First-principles data

Compound; Symmetry; Functional; Result
RbAu; P6₃/mmc, hexagonal; DFT (PBE); "cell volume 180.9 Å³; number of atoms in the cell 4"
Cs₂Ag₄CdFe₆F₂₆; R3̄m, rhombohedral; r2SCAN meta-GGA; cell volume (hexagonal axes, 117 atoms) 1806 Å³
Pb₃Hg₃S₂Te₄; P3m1, trigonal; vdW-DF3-opt1; "cell volume (Z = 1) 435.7 Å³; volume per atom 36.31 Å³"
YGa₂InN₄; P2/m, monoclinic; PET-MAD-S 1.6 (machine-learned potential); cell volume (Z = 1) 91.42 Å³